Formula, Symmetry, Functional, Remark, Top optical phonon [cm-1]
L12 AuAg3, -, rev-vdW-DF2, without LO-TO splitting, 165
Mn5 S4 Se1, Cm, DFT (PBEsol), not the ground state; without LO-TO splitting, 305
Cs2 F5 O1 Ta1, I4mm, r²SCAN+D3(BJ)-ATM, without LO-TO splitting, 884
BaGd2PdO5, P4/mbm, r2SCAN meta-GGA, without LO-TO splitting, 697
Au1 Si2 Y2 Zn1, P-6m2, HSE06 hybrid DFT, without LO-TO splitting, 337
VRuGa, P63/mmc, HSE06 hybrid DFT, without LO-TO splitting, 277
ZrRuTe, F-43m, DFT (PBEsol), without LO-TO splitting, 215
O5 Se1 Sr2, I4mm, r2SCAN meta-GGA, without LO-TO splitting, 857